Calculated properties

DFT (PBEsol) predicts that LaNiSnSi (space group Cmcm, #63) ([100]–[010] shear strain: +3.6%) has a density of states within about 0.2 eV of the Fermi level of 0.407 states/eV per atom, an energy relative to the unstrained cell of 2.617 meV/atom and a shear stress of 1.254 GPa.
r2SCAN meta-GGA gives InAl2F9 (space group P321, #150) a bulk modulus of 27 GPa.
B1WC gives CaGaPO (space group P3m1, #156) a theoretical band gap of 2.71 eV.
HSE06+D3 predicts that rock-salt niobium carbide has a formation energy of -0.70 eV per atom. Experimentally, it has a formation enthalpy of -140.7 kJ/mol (298 K).
r2SCAN meta-GGA gives Ta2FeNiSn2 (space group I-42d, #122) a shear modulus of 91.6 GPa, a Young's modulus of 234 GPa, a Poisson ratio of 0.28, a density of 11.3 g/cm³, a hydrostatic bulk modulus of 174 GPa and a universal anisotropy index of 0.11.
r2SCAN shifted to the HSE06 gap predicts that KAg2(SeO3)2 (space group P-1, #2) has a theoretical onset above band gap of 0.00 eV, an onset of direct absorption at 10 per μm of 0.92 eV, a direct absorption at 589 nm of 19 per μm and an efficiency of an ideal solar cell 0.5 μm thick by direct absorption of 29.4 %.
r2SCAN with spin–orbit coupling gives positive charge carriers (holes) in BiScTeO6 (space group P-31c, #163) a highest power factor over relaxation time (with a coefficient of at least 100 microvolt per K, 300 K) of 3.1 ×10¹⁰ W/(m K² s).
r2SCAN meta-GGA gives ZrCuGeAs (space group P4/nmm, #129) a phonon energy below which half of the resistivity at 77 K lies of 21 meV.
r2SCAN meta-GGA gives Cu3MnTe2S2 (space group Cmm2, #35) an elastic constant (C44) of 16.2 GPa, an elastic constant (C55) of 16.8 GPa and an elastic constant (C66) of 18.8 GPa.
r2SCAN meta-GGA gives YGe (space group I4_1/amd, #141) a log moment slope with log volume of -1.06 and a hydrostatic bulk modulus of 80.8 GPa.
r2SCAN meta-GGA predicts that ScZrCuZn (space group P4mm, #99) has a density of states within about 0.2 eV of the Fermi level of 0.660 states/eV per atom, a mean Fermi velocity of 3.259 10⁵ m/s, a spin polarisation near the Fermi level of -2.71 %, a largest spin moment on one atom of 0.610 μB, a Drude plasma energy (mean over directions) of 3.687 eV and a Drude plasma energy (in the basal plane) of 4.017 eV.
rVV10 predicts that an ultrathin sheet of silver chromium thiophosphate (space group P2/c, #13) (1L nanosheet) (remark: not the ground state) has a cleavage energy of 0.33 J/m².
r2SCAN meta-GGA predicts that Sc2AuZn (100) (space group P4/mmm, #123) (terminated by ScZn over ScAu and, on the other side, terminated by ScAu over ScZn) has a mean surface energy of 1.37 J/m² and a mean tensile surface stress averaged over directions of 1.5 N/m.
PET-OMat-S (machine-learned potential) predicts that SrMnSi (space group P4/nmm) (remark: doubtful: it relaxed to a cell whose proportions differ from the given one's by over 8%) has a volume of 23.4 Å³ per atom.
r2SCAN meta-GGA predicts that CuBe2GaS4 (space group I-4) has a bulk modulus of 93 GPa.
r2SCAN meta-GGA predicts that Pr3NiTe (space group Cmcm, #63) has a shear modulus of 16 GPa and a Young's modulus of 43 GPa.
r2SCAN meta-GGA predicts that CaY2BiO6 (space group R3) has an elastic constant (C15) of 3.8 GPa.
r2SCAN meta-GGA gives Pd6ZnAl (space group P4/mmm, #123) a permittivity at 633 nm (ε1) of -2.8 and a permittivity at 633 nm (ε2) of 29.
r2SCAN meta-GGA predicts that ZrTiPd14 (space group P4/mmm) has an interband ε2 (0.5 eV) of 86, an interband ε2 (0.75 eV) of 48, an interband ε2 (1 eV) of 36, an interband ε2 (1.25 eV) of 28, an interband ε2 (1.5 eV) of 35 and an interband ε2 (2 eV) of 29.
r2SCAN+rVV10 with HSE06 band edges predicts that PtTeS on PtTeSe (remark: this method failed a lab check: barrier for holes) has a hole barrier from the lower sheet into the upper of 0.669 eV.
DFT (PBEsol) gives Sc4GeSe3 (space group P2/c, #13) (ε_biax = -3% in the (001) plane, all other strains zero) a density of states within about 0.4 eV of the Fermi level of 0.376 states/eV per atom, an energy relative to the unstrained cell of 24.08 meV/atom and a mean in-plane stress, positive in tension of -6.687 GPa.
DFT-LDA predicts that CoAu2CuSn2 (space group C2/m, #12) has a density of states within about 0.4 eV of the Fermi level of 0.661 states/eV per atom and a largest spin moment on one atom of 0.801 μB.
r2SCAN+rVV10 gives monoclinic Ni3Sn4 (100) grown on hexagonal NbB2 (0001), lattice match 2 a work of separation of 3.81 J/m², a shortest distance across of 2.50 Å and a contact potential of -0.0694 eV.
r2SCAN meta-GGA predicts that La3Au4Ge2 (space group C2/m, #12) has a states at the Fermi level of 0.24 per eV per atom.